Calculated properties

Task: estimate the r2SCAN result for Zr4CoNiAs2 in Pm.
Answer: conventional cell volume 141.5 Å³ and number of atoms in the cell 8

Task: estimate the r2SCAN result for La2Ca3Sb3O14 in C2/m, No. 12.
Answer: unit-cell volume 602.8 Å³, number of atoms in the cell 44 and volume per atom 13.70 Å³

Q: What does PBE give for delta-hafnium nitride?
A: The volume of the conventional unit cell is 92.63 Å³ and the number of atoms in the cell is 8.

Q: What does r2SCAN+rVV10 give for Fe4S3 in I4/mmm, No. 139?
A: The unit-cell volume is 199.9 Å³, the number of formula units Z is 2 and the volume per atom is 14.28 Å³.

Q: What does r2SCAN give for Cd3Se2Te in P3m1, No. 156?
A: The volume of the unit cell is 185.4 Å³ and the number of formula units Z is 1.

Task: estimate the r2SCAN result for PuCa2LiO6 in P21/c, No. 14.
Answer: conventional cell volume 251.2 Å³ and number of formula units Z 2

Q: What does r2SCAN give for AgScSe2 in P-421m?
A: The cell volume V is 175.4 Å³, the number of formula units Z is 2 and the volume per atom is 21.92 Å³.

Q: What does r2SCAN+rVV10 give for Ba4Ge4H in Pmmn, No. 59?
A: The unit cell volume (Z = 2) is 532.4 Å³.

Task: estimate the HSE06+D3 result for AlInSeS in P3m1, No. 156.
Answer: unit cell volume 103.4 Å³ and number of formula units Z 1

Task: estimate the SevenNet-0 (machine-learned potential) result for K2PdF3Cl in Amm2.
Answer: cell volume 294.3 Å³ and number of atoms in the cell 14

Task: estimate the r2SCAN+U result for Fe4O3F5 in P-1.
Answer: unit cell volume 270.7 Å³ and number of atoms in the cell 24

Q: What does PBEsol give for SiGe in P3m1?
A: The unit cell volume is 128.7 Å³, the number of atoms in the cell is 6 and the volume per atom is 21.45 Å³.

Task: estimate the r2SCAN result for brookite titanium dioxide in Pbca, No. 61.
Answer: unit cell volume (Z = 8) 257.3 Å³

Task: estimate the r2SCAN result for PtLaP in P63/mmc, No. 194.
Answer: unit cell volume (Z = 2) 127.3 Å³

Q: What does r2SCAN+rVV10 give for Hf3O5(O2) in P21/c?
A: The unit cell volume (Z = 4) is 421.2 Å³ and the volume per atom is 10.53 Å³.

Q: What does r2SCAN give for Sn2CSi in P-4m2, No. 115?
A: The cell volume is 85.32 Å³ and the number of formula units Z is 1.

Task: estimate the OFR2 result for Ir7Hf in Fm-3m, No. 225.
Answer: conventional cell volume 467.7 Å³ and number of atoms in the cell 32

Q: What does PBE+U give for Gd2ZnP3 in Pnma?
A: The conventional cell volume (24 atoms) is 502.3 Å³.

Task: estimate the PBE result for HfZrN2 in P4/mmm.
Answer: cell volume V (4 atoms) 47.57 Å³ and volume per atom 11.89 Å³

Task: estimate the r2SCAN+rVV10 result for W4SeTe7 in Cm.
Answer: unit cell volume 602.2 Å³ and number of formula units Z 2

Task: estimate the SevenNet-l3i5 (machine-learned potential) result for Mn3Au11 in C2/m.
Answer: volume of the conventional unit cell (28 atoms) 481.0 Å³

Task: estimate the LDA result for zinc-blende indium phosphide in F-43m, No. 216.
Answer: unit-cell volume (Z = 4) 197.5 Å³

Task: estimate the r2SCAN result for Pd2HfLu in Pm, No. 6.
Answer: cell volume V 77.85 Å³ and number of atoms in the cell 4

Task: estimate the rVV10 result for Y2SiBr2 in R-3m, No. 166.
Answer: unit cell volume (hexagonal axes, Z = 3) 430.5 Å³ and volume per atom 28.70 Å³